At the r2SCAN level, O$_3$RhTl [Cmcm, #63] shows an enthalpy of formation of -0.84 eV per atom. At the LDA level, CW$_2$ [R$\bar{3}$m, #166] shows an enthalpy of formation of -0.04 eV per atom. As measured, CW2 (P-3m1) has a formation enthalpy of -26.4 kJ/mol, or -0.0912 eV/atom (298 K). According to r2SCAN, MgO$_3$S [R$\bar{3}$, #148] has an enthalpy of formation of -2.02 eV per atom. Experiment gives MgO3S (phase not stated) a formation enthalpy of -2.09 eV/atom (298 K). At the r²SCAN+rVV10 level, Rb$_2$Se$_5$Ti$_2$ [C2/c, #15] shows an enthalpy of formation of -1.38 eV per atom. According to rVV10, BaMg$_3$Se$_4$ [P6$_3$/mmc, #194] (remark: doubtful: it includes the strain energy of another functional's geometry) has an enthalpy of formation of -1.37 eV per atom. At the r²SCAN+U level, O$_7$PuSi$_2$Yb [C2, #5] shows an enthalpy of formation of -3.40 eV per atom. According to r2SCAN, Ca$_6$ClF$_2$N$_3$ [P$\bar{3}$m1, #164] has an enthalpy of formation of -2.11 eV per atom. At the SevenNet-l3i5 (machine-learned potential) level, Cu$_6$LuS$_8$ [Fm$\bar{3}$m, #225] shows an enthalpy of formation of -0.32 eV per atom. At the r²SCAN+U level, BaF$_6$SrTi [P2$_1$, #4] shows an enthalpy of formation of -3.90 eV per atom. At the PET-OMAD-S (machine-learned potential) level, Al$_2$GaIn$_2$N$_5$ [I$\bar{4}$m2, #119] shows an enthalpy of formation of -0.67 eV per atom. According to r2SCAN, rhombohedral GaMo$_4$Se$_8$ has an enthalpy of formation of -0.70 eV per atom. At the r2SCAN level, Ag$_3$Sr$_6$Zn [P2$_1$/m, #11] shows an enthalpy of formation of -0.16 eV per atom. At the r2SCAN level, OsPbSc$_2$ [P4/mmm, #123] shows an enthalpy of formation of -0.52 eV per atom. According to r²SCAN+SOC, Mg2TaN3 [Cmc21] (remark: doubtful: it includes the strain energy of another functional's geometry) has an enthalpy of formation of -1.27 eV per atom. At the r2SCAN level, SiGeO4 [I-4] shows an enthalpy of formation of -2.40 eV per atom. At the r2SCAN level, Co$_5$Fe$_2$Ni [I4/mmm, #139] shows an enthalpy of formation of -0.03 eV per atom.